DFT results

Ba-doped Ga20In16N36 layer with a thickness of 10 nm / VASP (PBE+U) / defect level above the VBM 1.021 eV / log10 of the Shockley–Read–Hall lifetime -9.36 s / IQE (1000 A/cm²) 1.12 %
Ga18In18N36:Ca (thickness 800 nm, background doping 4e16 cm⁻³) / VASP (PBE+U) / defect level above the VBM 0.5029 eV / log10 of the current density in the dark -20.1 A/cm²